PBEsol gives the zinc bismuth sulfide Zn4Bi2S (#123) a cell volume V (7 atoms) of 167.7 Å³.
r²SCAN+D3(BJ) gives Hf2N2Se (#71) a cell volume V of 173.0 Å³ and a number of atoms in the cell of 10.
r2SCAN gives LaPdGa2 intermetallic (#63) a cell volume V of 324.3 Å³ and a number of atoms in the cell of 16.
MS2 gives alpha-Ga2O3 (#167) a cell volume V (hexagonal axes) of 288.5 Å³, a number of formula units Z of 6 and a volume per atom of 9.618 Å³.
r2SCAN gives the manganese cobalt telluride MnCo4Te6 (#148) (remark: not the ground state; doubtful) a cell volume V (hexagonal axes, Z = 3) of 680.7 Å³ and a volume per atom of 20.63 Å³.
r2SCAN gives CaSbF7 (P42/m) a cell volume V of 386.1 Å³ and a number of formula units Z of 2.
SevenNet-0 (machine-learned potential) gives PtNi3Al4 intermetallic (#6) a cell volume V of 102.9 Å³ and a number of formula units Z of 1.
r2SCAN gives PbAg7P3S12 (#14) a cell volume V of 2015 Å³ and a number of formula units Z of 4.
r2SCAN gives RbLi2Mn3SbAs2 (P4/nmm) a cell volume V of 404.3 Å³ and a number of atoms in the cell of 18.
SCAN predicts that ZnTe (F-43m) has a cell volume V of 225.5 Å³ and a number of atoms in the cell of 8.
MACE-MPA-0+D3(BJ) (machine-learned potential) predicts that Ba2TlTaO6 (Fm-3m) has a cell volume V (Z = 4) of 613.7 Å³ and a volume per atom of 15.34 Å³.
r²SCAN+rVV10 gives the strontium copper manganese telluride SrCuMnTe3 (#11) a cell volume V (12 atoms) of 328.9 Å³ and a volume per atom of 27.41 Å³.
vdW-DF-cx gives the magnesium chloride MgCl2 (#225) a cell volume V of 252.0 Å³ and a number of atoms in the cell of 12.
r2SCAN gives the barium copper silicide Ba2CuSi (#38) a cell volume V of 248.4 Å³, a number of atoms in the cell of 8 and a volume per atom of 31.05 Å³.
r2SCAN gives RhCo3Ni2 intermetallic (#38) a cell volume V of 135.7 Å³ and a number of atoms in the cell of 12.
rVV10 predicts that C2HgN2S2 (P21/c) has a cell volume V of 271.6 Å³ and a number of formula units Z of 2.
WC gives BiAgCs2Br6 double perovskite a cell volume V (Z = 4) of 1417 Å³.
r2SCAN gives ScTlGeS4 (#4) a cell volume V of 336.6 Å³, a number of atoms in the cell of 14 and a volume per atom of 24.04 Å³.
OFR2 predicts that the magnesium scandium nitride MgSc3N (#221) has a cell volume V (5 atoms) of 90.58 Å³.
PBEsol gives PbCaSeO6 (#149) a cell volume V (9 atoms) of 119.0 Å³ and a volume per atom of 13.22 Å³.
PET-OMat-S (machine-learned potential) gives SiGe (#187) a cell volume V of 176.0 Å³, a number of atoms in the cell of 8 and a volume per atom of 22.00 Å³.
N12 predicts that Zn3MgS3Se (#8) has a cell volume V of 330.9 Å³, a number of formula units Z of 2 and a volume per atom of 20.68 Å³.
r²SCAN+D3(BJ) gives pyrochlore In2Ge2O7 a cell volume V (Z = 8) of 916.8 Å³ and a volume per atom of 10.42 Å³.
PET-MAD-S 1.6 (machine-learned potential) predicts that ThLi2GeSe4 (#10) has a cell volume V of 187.5 Å³ and a number of atoms in the cell of 8.
HSE06 gives Ga5AsSb4 (R3m) a cell volume V (hexagonal axes) of 832.0 Å³, a number of formula units Z of 3 and a volume per atom of 27.73 Å³.
r2SCAN gives the sodium tungsten oxide Na2W2O7 (#14) a cell volume V of 297.9 Å³ and a number of atoms in the cell of 22.
PET-OMat-S (machine-learned potential) predicts that Ga2AlAs3 (Cc) has a cell volume V (24 atoms) of 569.3 Å³.
AM05 predicts that Nb2Ir3 (Immm) has a cell volume V (Z = 2) of 153.4 Å³.
r²SCAN+rVV10 gives the cesium palladium iodide Cs6PdI4 (#167) a cell volume V (hexagonal axes) of 3419 Å³ and a number of formula units Z of 6.
SevenNet-l3i5 (machine-learned potential) gives sylvite (KCl) a cell volume V (8 atoms) of 260.8 Å³.
r2SCAN gives Pd4HgPb7 intermetallic (#215) a cell volume V of 301.4 Å³, a number of atoms in the cell of 12 and a volume per atom of 25.12 Å³.
rVV10 predicts that C10H11NTe (#2) has a cell volume V of 479.3 Å³, a number of atoms in the cell of 46 and a volume per atom of 10.42 Å³.